Computed values

formula  space group  functional  hyperbolic bandwidth [eV]  average imaginary part of the interband relative permittivity (800–2500 nm)
Tl2Pb7  P-31m  r2SCAN meta-GGA  0.00  35
CoPdZn2  P4/mmm  r2SCAN meta-GGA  0.00  25
Sr3Cu2Zn9  Immm  r2SCAN meta-GGA  0.00  30
strontium palladium tin phosphide (SrPd7Sn2P2)  C2/m, no. 12  r2SCAN meta-GGA  0.00  28
silver selenide  Cmcm, no. 63  r2SCAN meta-GGA  0.11  6.3
gold antimonide (Au3Sb2)  R-3m, no. 166  r2SCAN meta-GGA  0.00  64
Au3In2Sn2  C2/m  r2SCAN meta-GGA  0.00  50
Mg-Ag-Ga compound Mg2Ag6Ga  P42/mnm, no. 136  r2SCAN meta-GGA  0.00  45
bismuth scandium oxide (Bi2ScO6)  P321, no. 150  r2SCAN meta-GGA  0.08  1.2
Zn5Ge  Cmmm  r2SCAN meta-GGA  0.00  63
ordered Ba0.5Sr0.5Mg  P4/mmm, no. 123  r2SCAN meta-GGA  0.00  25
In2Ga7Sn  Cmmm  r2SCAN meta-GGA  0.00  92
Y-Sc-Rh-Ga compound YScRh2Ga4  Amm2, no. 38  r2SCAN meta-GGA  0.00  28
palladium silver antimonide (Pd3Ag2Sb2)  R-3m, no. 166  r2SCAN meta-GGA  0.00  27
BaMg2AuIn  I4mm  r2SCAN meta-GGA  0.00  29
Ba-Ir-In compound Ba2IrIn6  P-3m1, no. 164  r2SCAN meta-GGA  0.00  45